{"compound": "fresnoite (Ba2TiSi2O8)", "method": "DFT (r2SCAN)", "magnetic moment [Bohr magnetons per atom]": 0.00}
{"compound": "monoclinic iron disulphide (FeS2)", "space_group": "C2/m, no. 12", "method": "r2SCAN shifted to the HSE06 gap", "static index of refraction (electronic only)": 3.44, "optical dielectric constant": 11.8, "optical constant n at 589 nm": 3.87, "long-wavelength Δn": 0.276, "birefringence (λ = 589 nm)": 0.303, "threshold energy for direct absorption of 1 per micrometer [eV]": 2.64, "expt.": "FeS2 (Pa-3): refractive index = 3.07, electronic permittivity = 19.8 (298 K)"}
{"compound": "spinel CdCr2S4", "space_group": "Fd-3m", "method": "r2SCAN shifted to the HSE06 gap", "589 nm absorption coefficient due to k-conserving transitions [per μm]": 0.00, "ideal solar cell efficiency η (thickness L = 0.5 μm, direct absorption) [%]": 12.9}
{"compound": "orthorhombic V3O5F", "space_group": "Pmn2_1, no. 31", "method": "r2SCAN+U", "remark": "without LO-TO splitting", "highest Γ-point phonon frequency [cm^-1]": 758}
{"compound": "MgNiSiO4", "space_group": "Pnma", "method": "r2SCAN+U", "u_rms(Si) along a at 298 K [Å]": 0.062, "u_rms(Si) along b at 298 K [Å]": 0.061, "rms vibrational amplitude of silicon in the c direction at 298 K [Å]": 0.052, "u_rms(O) along a at 298 K [Å]": 0.073, "u_rms(O) along b at 298 K [Å]": 0.071, "rms vibrational amplitude of oxygen in the c direction at 298 K [Å]": 0.066}
{"compound": "Ti3C", "space_group": "P63/mmc", "method": "DFT (r2SCAN)", "mean atomic volume [Å^3/atom]": 14.3}
{"compound": "Rb2KSbF6", "space_group": "R3", "method": "DFT (r2SCAN)", "zz component of the K electric-field-gradient tensor in its principal axis system [×10²¹ V/m²]": 0.072, "EFG asymmetry (K)": 0.00, "magnitude of e²qQ/h at the K site [MHz]": 0.104, "highest pure quadrupole resonance frequency of potassium [MHz]": 0.052, "zz component of the Sb electric-field-gradient tensor in its principal axis system [×10²¹ V/m²]": -18.8, "EFG asymmetry (Sb)": 0.00}
{"compound": "Ba2MgSn7", "space_group": "P-4m2", "method": "DFT (r2SCAN)", "small-sphere absorption in water over the 400–700 nm range [μm²/μm³]": 13, "small-sphere absorption in water over the 700–1350 nm range [μm²/μm³]": 3.8}
{"compound": "SnGe", "space_group": "F-43m", "system": "-1.5% biaxial strain in the (110) plane", "method": "PET-MAD-S 1.6 (machine-learned potential)", "strain-induced change in total energy [meV atom⁻¹]": 3.667, "average in-plane stress (tensile positive) [GPa]": -1.376}
{"compound": "tetragonal Rh4Pd2Be5", "space_group": "I4/mmm, no. 139", "system": "(001) surface plane", "method": "RPBE", "E_ads(O) from RPBE [eV]": -0.27, "E_ads(N) from RPBE [eV]": -0.08, "RPBE adsorption energy difference E_ads(N) − E_ads(O) [eV]": 0.19}
{"compound": "orthorhombic CoPt5", "space_group": "Cmmm, no. 65", "method": "r2SCAN + spin-orbit coupling", "spin part of the magnetisation [T]": 0.50}
{"compound": "orthorhombic NdCoGa", "space_group": "Pnma, no. 62", "method": "DFT (r2SCAN)", "density [g/cc]": 7.77, "E_compound − E_competing phases [meV atom⁻¹]": 75, "D(E_F) [per eV per atom]": 0.53}